{"compound": "Pm-3m ZrIr3(111) on P63/mmc MoS2(0001)", "method": "r2SCAN+rVV10", "remark": "this method failed a lab check: work of separation", "work of separation W_sep [J/m2]": 1.90}
{"compound": "C2/m CuAl(112̄) grown on I4/mmm MoSi₂(101)", "method": "r2SCAN+rVV10", "work of separation W_sep [J/m2]": 2.87, "shortest film–substrate distance [Å]": 2.28, "CPD [eV]": -0.708}
{"compound": "Pnma MoO₃(100) grown on Fm3̄m CdO(100)", "method": "r2SCAN+rVV10", "work of separation W_sep [J/m2]": 0.562, "shortest film–substrate distance [Å]": 2.51, "interfacial dipole energy [eV]": 2.29}
{"compound": "Pm3̄n Nb₃Ge(111) grown on I4/mcm CuAl₂(110)", "method": "r2SCAN+rVV10", "work of separation W_sep [J/m2]": 3.50, "shortest film–substrate distance [Å]": 2.53, "CPD [eV]": -0.834}
{"compound": "I4̄2d AgAlTe₂(110) grown on F4̄3m GaSb(110)", "method": "r2SCAN+rVV10", "ideal work of separation [J/m2]": 1.00, "shortest cross-interface distance d_min [Å]": 2.65, "dipole at the interface [eV]": 0.05}
{"compound": "I4₁/amd Mg₂NF(001) grown on Fm3̄m MgO(100)", "method": "r2SCAN+rVV10", "work of separation W_sep [J/m2]": 1.99, "shortest film–substrate distance [Å]": 2.05, "interfacial dipole energy [eV]": 0.179}
{"compound": "R3̄m Bi(0001) grown on Pm3̄m ScPt₃(110)", "method": "r2SCAN+rVV10", "work of separation W_sep [J/m2]": 2.50, "shortest film–substrate distance [Å]": 2.78, "CPD [eV]": -0.671}
{"compound": "Pbcm PbO(100) grown on P4/ncc Sr₃SiO₅(110)", "method": "r2SCAN+rVV10", "work of separation W_sep [J/m2]": 0.52, "shortest film–substrate distance [Å]": 2.30, "interfacial dipole energy [eV]": 0.58}
{"compound": "Fm3̄m Ag(100) grown on Fm3̄m K₂Te(111), lattice match 3", "method": "r2SCAN+rVV10", "remark": "this method failed a lab check: work of separation", "work of separation W_sep [J/m2]": 0.412}
{"compound": "P3̄m1 ZrS₂(0001) grown on P3̄m1 HfS₂(0001)", "method": "r2SCAN+rVV10", "work of separation W_sep [J/m2]": 0.317, "shortest film–substrate distance [Å]": 3.61, "interfacial dipole energy [eV]": 0.0651}
{"compound": "P3̄m1 NiTe₂(0001) grown on P3̄m1 MgBr₂(0001)", "method": "r2SCAN+rVV10", "remark": "this method failed a lab check: work of separation", "work of separation W_sep [J/m2]": 0.252}
{"compound": "P2₁/m Nb₂Se₃(101̄) grown on P2₁ HfZrO₄(001) [ferroelectric hafnia (100)]", "method": "r2SCAN+rVV10", "remark": "this method failed a lab check: work of separation", "work of separation W_sep [J/m2]": 0.58}
{"compound": "P3̄m1 PtS₂(0001) grown on P6̄2m CaAgP(0001)", "method": "r2SCAN+rVV10", "work of separation W_sep [J/m2]": 0.71, "shortest film–substrate distance [Å]": 2.81, "interfacial dipole energy [eV]": 2.58}
{"compound": "P-62m TaN(10-11) on Cmc21 Bi2SiO5(100)", "method": "r2SCAN+rVV10", "remark": "this method failed a lab check: work of separation", "work of separation W_sep [J/m2]": 2.84}
{"compound": "TiN(001) on Zr-ended SrZrO3(010) (orthorhombic perovskite structure)", "method": "r2SCAN+rVV10", "remark": "this method failed a lab check: a work of adhesion's change between two substrates", "work of separation W_sep [J/m2]": 2.43, "interfacial work of adhesion (bounded above by 2γ of the metal) [J/m2]": 2.43}
{"compound": "I-42d ZnGeP2(110) on P-4m2 Ga2AsP(100) [zincblende (110)]", "method": "r2SCAN+rVV10", "ideal work of separation [J/m2]": 1.99, "shortest cross-interface distance d_min [Å]": 2.34, "dipole at the interface [eV]": 0.15}